Computed values

Compound; Symmetry; Functional; Energy above the hull (EAH) [meV atom⁻¹]; Energy of cohesion [eV atom⁻¹]; Fermi-level density of states [per eV per atom]; Bare Sommerfeld coefficient [mJ/(mol K²)]; Mass per unit volume [g/cm3]
Ti2In; Cmcm; r²SCAN; 0.0; 4.14; 0.53; 3.72; 6.24